Calculated properties

Cr₄Ru₈BeSn₃ in Pm3̄m
functional: DFT-LDA
remark: not the ground state
unit cell volume (Z = 1): 216.0 Å³

KNa₂Nb₂O₂(PO₄)₃ in C2/c
functional: r2SCAN meta-GGA
unit cell volume (88 atoms): 1131 Å³

Ga5AlAsSb5 in Cm
functional: DFT (PBE)
unit cell volume: 696.0 Å³
number of atoms in the cell: 24

TeSe₃ in Im3̄m
functional: r2SCAN meta-GGA
unit cell volume (8 atoms): 197.1 Å³

WTe₂ in P6₃mc
functional: r2SCAN+rVV10
unit cell volume (Z = 2): 153.4 Å³

C8H6Se2 in P21/c
functional: r2SCAN+D3(BJ)
unit cell volume (32 atoms): 385.2 Å³
volume per atom: 12.04 Å³

LuRh2PtB in P4/mmm
functional: SCAN
unit cell volume: 71.63 Å³
number of atoms in the cell: 5
volume per atom: 14.33 Å³

Sr₂ZnO₂ClBr in I4mm
functional: r2SCAN+D3(BJ)-ATM
unit cell volume (Z = 2): 263.3 Å³
volume per atom: 18.80 Å³

hexagonal Li3Sb in P63/mmc
functional: DFT-LDA
unit cell volume (Z = 2): 147.6 Å³

Cu3AsO3 in I-43d
functional: r2SCAN+U
unit cell volume (112 atoms): 1723 Å³

SnGe₃Si₆ in Imm2
functional: DFT-LDA
unit cell volume: 426.5 Å³
number of formula units Z: 2

Sc₂TeS₂ in P3̄m1
functional: HSE06+D3
unit cell volume: 108.5 Å³
number of formula units Z: 1

palmierite-type Ba₃Nb₂O₈ in R3̄m
functional: HSE06 hybrid DFT
unit cell volume (hexagonal axes): 682.5 Å³
number of atoms in the cell: 39
volume per atom: 17.50 Å³

GaAl4P5 in Imm2
functional: MACE-MPA-0+D3(BJ) (machine-learned potential)
unit cell volume: 403.4 Å³
number of formula units Z: 2
volume per atom: 20.17 Å³

matlockite-type BaClF
functional: rVV10
unit cell volume (6 atoms): 140.5 Å³

AlBP₂ in P3m1
functional: DFT (PBEsol)
unit cell volume (4 atoms): 63.02 Å³
volume per atom: 15.76 Å³

LaZnGa in P6₃mc
functional: PET-MAD-S 1.6 (machine-learned potential)
unit cell volume: 139.7 Å³
number of formula units Z: 2

CrS in Pbcm
functional: DFT (PBE)
unit cell volume: 121.8 Å³
number of atoms in the cell: 8
volume per atom: 15.22 Å³

Ni2PtCu2Zn2 in C2/m
functional: r2SCAN meta-GGA
unit cell volume (Z = 2): 171.2 Å³

Na₂Zn₂AsP in P4̄m2
functional: SevenNet-l3i5 (machine-learned potential)
unit cell volume: 122.3 Å³
number of formula units Z: 1

ReSSe in Imm2
functional: PBE+D3(BJ)
unit cell volume: 446.0 Å³
number of atoms in the cell: 24

Mg3V7C8 in I4/m
functional: r2SCAN meta-GGA
unit cell volume: 1532 Å³
number of atoms in the cell: 144

2H-WSe₂
functional: r2SCAN+rVV10
unit cell volume: 124.0 Å³
number of formula units Z: 2
volume per atom: 20.67 Å³

HfNi₂Si₂ in I4/mmm
functional: MACE-MPA-0 (machine-learned potential)
unit cell volume (10 atoms): 136.4 Å³

MnMoF₅ in C2/c
functional: r2SCAN+U
unit cell volume (Z = 4): 506.5 Å³

CsScCuF₆ in P312
functional: DFT (PBEsol)
unit cell volume (9 atoms): 164.2 Å³
volume per atom: 18.25 Å³

WPt₇ in Fm3̄m
functional: r2SCAN meta-GGA
unit cell volume: 489.6 Å³
number of formula units Z: 4
volume per atom: 15.30 Å³

orthorhombic CsPbBr₃ in Pnma
functional: DFT (PBEsol)
unit cell volume (20 atoms): 734.7 Å³

MgCd3HgSeTe4 in P1
functional: PET-OMat-S+D3(BJ) (machine-learned potential)
unit cell volume: 330.3 Å³
number of formula units Z: 1

AuHg₂GaTe₄ in I4̄
functional: MACE-MPA-0 (machine-learned potential)
unit cell volume (Z = 2): 547.8 Å³

AlScN₂ in C2/m
functional: HISS
unit cell volume: 234.7 Å³
number of formula units Z: 6

Sm₂MnCrO₆ in P2₁/c
functional: r2SCAN meta-GGA
unit cell volume (20 atoms): 229.0 Å³